a-Co83Nb12Ta5 / r²SCAN (remark: a learned potential made the glass; some cells are partly ordered) / S_vib at room temperature: 3.75 k_B per atom / zero-point energy per atom: 34.6 meV/atom
non-crystalline In0.85Sn0.15O1.575 / r2SCAN+rVV10 (remark: a learned potential made the glass) / S_vib at room temperature: 2.66 k_B per atom / zero-point energy per atom: 61.2 meV/atom
amorphous Hf60Si21Al19 oxide / r2SCAN+rVV10 (remark: a learned potential made the glass) / S_vib at room temperature: 2.16 k_B per atom / zero-point energy per atom: 79.2 meV/atom
a-Zr63Al22Cu15 / r²SCAN (remark: a learned potential made the glass) / S_vib at room temperature: 4.20 k_B per atom / zero-point energy per atom: 30.5 meV/atom
non-crystalline B0.67Si0.33O0.67N0.67 / r2SCAN+rVV10 (remark: a learned potential made the glass) / S_vib at room temperature: 1.27 k_B per atom / zero-point energy per atom: 128 meV/atom
amorphous Zr62Si38 / r²SCAN (remark: a learned potential made the glass) / S_vib at room temperature: 3.62 k_B per atom / zero-point energy per atom: 37.8 meV/atom
non-crystalline HfO2-La2O3 (molar ratio 71.8:28.2) / r2SCAN+rVV10 (remark: a learned potential made the glass) / S_vib at room temperature: 2.79 k_B per atom / zero-point energy per atom: 59.3 meV/atom
non-crystalline Al2O3-BaO-HfO2-SrO (molar ratio 36.1:29.9:17.7:16.3) / r2SCAN+rVV10 (remark: a learned potential made the glass) / S_vib at room temperature: 2.43 k_B per atom / zero-point energy per atom: 73.0 meV/atom